Calculated properties

Calculations on Pd2Ga3 in P-3m1 with r²SCAN yield an rms Fermi velocity of 0.81 ×10⁶ m/s, a logarithmic average phonon frequency ω_log of 12 meV, a ħω̄_2 of 14 meV, an Eliashberg function moment 2∫ω α²F(ω) dω of 86 meV², a phonon energy at which the cumulative electron-phonon coupling λ(ω) reaches half its total of 12 meV and a ħω_max of 29 meV.

Calculations on Zr4GaC2 in Cmcm with r²SCAN yield an rms Fermi velocity of 0.40 ×10⁶ m/s, a logarithmic average phonon frequency ω_log of 25 meV, a ħω̄_2 of 35 meV, an Eliashberg function moment 2∫ω α²F(ω) dω of 450 meV², a phonon energy at which the cumulative electron-phonon coupling λ(ω) reaches half its total of 23 meV and a ħω_max of 69 meV.

Calculations on TiNb2B2 in P4/mbm with r²SCAN yield an rms Fermi velocity of 0.39 ×10⁶ m/s, a logarithmic average phonon frequency ω_log of 30 meV, a ħω̄_2 of 36 meV, an Eliashberg function moment 2∫ω α²F(ω) dω of 520 meV², a phonon energy at which the cumulative electron-phonon coupling λ(ω) reaches half its total of 27 meV and a ħω_max of 85 meV.